compound & space group & system & method & lattice thermal conductivity (k$_{L}$) [W m-1 K-1] & lattice thermal conductivity without isotope scattering [W m-1 K-1] & lattice thermal conductivity of a polycrystal with 100 nm grains [W m-1 K-1] & phonon thermal diffusivity D$_{ph}$ [mm²/s] & C$_{V}$ per unit volume [MJ/(m³ K)] & heat-capacity-weighted phonon–phonon linewidth in per cent of frequency \\
\hline
trigonal palladium(II) hexafluoropalladate(IV) & P321, no. 150 & for T = 300 K & DFT-r2SCAN & 2.0 & 2.0 & 1.8 & 0.81 & 2.51 & 6.9 \\